Within rigid-ion Morse (force field), Sr2Ti2SnO8 (C2/m) is found to have a unit cell volume of 373.5 Å³ and a number of atoms in the cell of 26.
Within PBEsol, BaSrHfSe4 (Pm) is found to have a cell volume of 431.0 Å³ and a number of atoms in the cell of 14.
AgBaAs (P-6m2) was studied in LDA, where its cell volume V equals 78.33 Å³, its number of formula units Z equals 1 and its volume per atom equals 26.11 Å³.
KPtUS3 (Cmcm) was studied in r²SCAN, where its unit-cell volume equals 566.6 Å³ and its number of atoms in the cell equals 24.
Within PET-OMat-S (machine-learned potential), Sc2InGaN4 (R3m) is found to have a unit-cell volume (hexagonal axes) of 275.3 Å³ and a number of formula units Z of 3.
LiSrPbReO6 (R3) was studied in r²SCAN, where its unit cell volume (hexagonal axes, Z = 3) equals 372.3 Å³ and its volume per atom equals 12.41 Å³.
Within r²SCAN+D3(BJ)+SOC, Zr3Sc3Ru2Pt4 (I4/mmm) is found to have a unit cell volume (24 atoms) of 418.9 Å³ and a volume per atom of 17.45 Å³.
B2 MnNi (Pm-3m) was studied in PBE (remark: not the ground state), where its unit cell volume (2 atoms) equals 24.33 Å³.